| crystal | space group | functional | result |
|---|---|---|---|
| Pb2Sn2TeSSe2 | Cm | rev-vdW-DF2 | unit cell volume 456.9 Å³; number of formula units Z 2 |
| Mn3MgTe4 | P63/mmc | r²SCAN | unit cell volume (16 atoms) 400.3 Å³ |
| CuIrRuNb | Pmmm | r²SCAN | unit cell volume (Z = 1) 56.65 Å³ |
| C6H4N2Se | P21/c | PET-OMAD-S+D3(BJ) (machine-learned potential) | unit cell volume (Z = 4) 576.7 Å³; volume per atom 11.09 Å³ |